Calculated properties

With r²SCAN, we obtain for BaZn2(AsO4)2 [R-3] a phonon cutoff frequency of 908 cm^-1, an ω$_{LO}$,max at Γ of 908 cm^-1, an average phonon wavenumber of 359 cm^-1, a Θ$_D$ from the first moment of the phonon DOS of 689 K, a maximum phonon gap of 254 cm^-1 and a phonon zero-point energy E$_{ZP}$ of 66.8 meV/atom.
Calculations on Se$_2$S [P1] with r2SCAN+rVV10 yield a phonon cutoff frequency of 380 cm^-1, an average phonon wavenumber of 162 cm^-1, a Θ$_D$ from the first moment of the phonon DOS of 312 K, a maximum phonon gap of 49 cm^-1, a phonon zero-point energy E$_{ZP}$ of 30.2 meV/atom and a specific heat at constant volume at 298 K of 0.366 J/g·K.
With r2SCAN+U, we obtain for Sr$_2$MnTiO$_6$ [P4/mmm] a phonon cutoff frequency of 837 cm^-1, an average phonon wavenumber of 331 cm^-1, a Θ$_D$ from the first moment of the phonon DOS of 635 K, a maximum phonon gap of 153 cm^-1, a phonon zero-point energy E$_{ZP}$ of 61.6 meV/atom and a specific heat at constant volume at 298 K of 0.529 J/g·K.
With r2SCAN+U, we obtain for Ba3Ta2MoO9 [P-3m1] (remark: may be too low, without LO-TO splitting) a phonon cutoff frequency of 768 cm^-1.
Calculations on AgScP$_2$O$_7$ [C2] with r²SCAN yield a phonon cutoff frequency of 1232 cm^-1, an ω$_{LO}$,max at Γ of 1228 cm^-1, an average phonon wavenumber of 474 cm^-1, a Θ$_D$ from the first moment of the phonon DOS of 909 K, a maximum phonon gap of 164 cm^-1 and a phonon zero-point energy E$_{ZP}$ of 88.1 meV/atom.
With r²SCAN, we obtain for Ca2BiNbO6 [Cmc21] a phonon cutoff frequency of 844 cm^-1, an average phonon wavenumber of 316 cm^-1, a Θ$_D$ from the first moment of the phonon DOS of 606 K, a maximum phonon gap of 142 cm^-1, a phonon zero-point energy E$_{ZP}$ of 58.8 meV/atom and a specific heat at constant volume at 298 K of 0.419 J/g·K.
Calculations on Hf2Ni2InBi [I-42d] with r²SCAN yield a phonon cutoff frequency of 240 cm^-1, an ω$_{LO}$,max at Γ of 240 cm^-1, an average phonon wavenumber of 151 cm^-1, a Θ$_D$ from the first moment of the phonon DOS of 289 K, a maximum phonon gap of 25 cm^-1 and a phonon zero-point energy E$_{ZP}$ of 28.0 meV/atom.
With r2SCAN+U, we obtain for MgFeRhO4 [P4122] a phonon cutoff frequency of 689 cm^-1, an average phonon wavenumber of 391 cm^-1, a Θ$_D$ from the first moment of the phonon DOS of 750 K, a maximum phonon gap of 15 cm^-1, a phonon zero-point energy E$_{ZP}$ of 72.7 meV/atom and a specific heat at constant volume at 298 K of 0.520 J/g·K.